In3ZrF7 (P1); r2SCAN+rVV10; first moment of the normalized indium partial phonon density of states: 73 cm-1; first moment of the normalized zirconium partial phonon density of states: 224 cm-1; first moment of the normalized fluorine partial phonon density of states: 235 cm-1
CsSbO₂ (C2/c); r²SCAN; first moment of the normalized cesium partial phonon density of states: 62 cm-1; first moment of the normalized antimony partial phonon density of states: 160 cm-1; first moment of the normalized oxygen partial phonon density of states: 378 cm-1
PtBa₄O₆ (R3̄c); r²SCAN; first moment of the normalized barium partial phonon density of states: 106 cm-1; first moment of the normalized platinum partial phonon density of states: 174 cm-1; first moment of the normalized oxygen partial phonon density of states: 351 cm-1
Pd₂GdSi₂ (I4/mmm); r²SCAN; first moment of the normalized gadolinium partial phonon density of states: 100 cm-1; first moment of the normalized palladium partial phonon density of states: 126 cm-1; first moment of the normalized silicon partial phonon density of states: 294 cm-1
ZnNi9O10 (P-1); r2SCAN+U; first moment of the normalized zinc partial phonon density of states: 184 cm-1; first moment of the normalized nickel partial phonon density of states: 230 cm-1; first moment of the normalized oxygen partial phonon density of states: 413 cm-1
CoFeCrO4 (Imma); r2SCAN+U; first moment of the normalized cobalt partial phonon density of states: 228 cm-1; first moment of the normalized iron partial phonon density of states: 267 cm-1; first moment of the normalized chromium partial phonon density of states: 313 cm-1; first moment of the normalized oxygen partial phonon density of states: 457 cm-1
NiBi₂GeO₆ (R3); r2SCAN+U; first moment of the normalized bismuth partial phonon density of states: 100 cm-1; first moment of the normalized nickel partial phonon density of states: 219 cm-1; first moment of the normalized germanium partial phonon density of states: 269 cm-1; first moment of the normalized oxygen partial phonon density of states: 407 cm-1
tremolite (Ca₂Mg₅Si₈O₂₄H₂); r²SCAN; first moment of the normalized calcium partial phonon density of states: 214 cm-1; first moment of the normalized magnesium partial phonon density of states: 342 cm-1; first moment of the normalized hydrogen partial phonon density of states: 1644 cm-1; first moment of the normalized silicon partial phonon density of states: 595 cm-1; first moment of the normalized oxygen partial phonon density of states: 516 cm-1